DFT results

- VNbCS [R3m]: PBEsol elastic constant C13 148.4 GPa, elastic constant C33 339.3 GPa, elastic constant C44 98.40 GPa, Drude plasma energy (mean over directions) 4.038 eV, Drude plasma energy (in the basal plane) 4.607 eV, Drude plasma energy (along c) 2.543 eV
- TlCuZrS3 [Cmcm, orthorhombic]: a calculation of effective masses (r2SCAN on HSE06's structure, without spin-orbit coupling) hole mass in the lightest direction 0.34 mₑ, holes' distance to the next band at their edge 0.32 eV, electrons' least distance to the next band, among the states near their edge 0.05 eV, holes' least distance to the next band, among the states near their edge 0.20 eV, distance from the electrons' edge to the other spin's 0.00 eV, distance from the holes' edge to the other spin's 0.00 eV
- Y2RuSn [Fm-3m]: r²SCAN volume 23.2 Å³/atom
- K2AgCuO4 [Amm2, orthorhombic]: r²SCAN bulk modulus 37 GPa
- HoNiP2 [I-4m2, tetragonal]: r²SCAN energy of formation -1.16 eV/atom
- VSiC2 [P3m1], neutral Si vacancy (site 1 of 2), 32-atom cell: PBEsol (remark: doubtful: the average over energy may be far from the value at the Fermi level itself, and can even change the other way) density of states within about 0.4 eV of the Fermi level 0.508 states/eV per atom
- SnCuO2 [P4mm, tetragonal], 2D form, 4 layers: rVV10 cleavage energy 0.42 J/m2
- W2Co3Si [P63/mmc]: PBE density 13.08 g/cm³, energy above competing phases -48 meV/atom, cohesive energy 6.36 eV/atom, states at Fermi level 1.20 per eV per atom
- rutile germanium oxide [P4_2/mnm, tetragonal], (101) slab, 9.6 Å film: GLLB-SC computed band gap 3.29 eV; vs experimental value: bulk GeO2 (rutile, P42/mnm): band gap 4.68 eV
- zirconium sulfocarbide [P-6m2, hexagonal]: r²SCAN density 6.06 g/cm³, energy above competing phases 28 meV/atom, cohesive energy 7.01 eV/atom, states at Fermi level 0.13 per eV per atom; vs experimental value: Zr2CS (P63/mmc): density 6.2 g/cm³
- Tl2NiMnO6 [Fm-3m, cubic]: PBE density 9.18 g/cm³, energy above competing phases 319 meV/atom, cohesive energy 3.87 eV/atom, states at Fermi level 0.29 per eV per atom
- Li2InAlF6 [P63]: r²SCAN energy of formation -3.16 eV/atom
- Hf3InC [Pm-3m, cubic], wavelength: 633, thickness: 10: PBEsol least plasma energy over polarisations 3.43 eV, reflectance at 633 nm 46 %, plasmonic quality −ε1/ε2 at 633 nm 0.00, lightness L* 75, redness a* 1, yellowness b* -10
- La3FeAl2O9 [Cmmm, orthorhombic], +3% biaxial strain in the (001) plane: r²SCAN largest spin moment on one atom 4.115 μB
- LuAl3O6 [R3, rhombohedral]: HSE06 computed band gap 6.97 eV
- palladium monotelluride [R-3m, rhombohedral]: r2SCAN+rVV10 net moment 0.00 μB/atom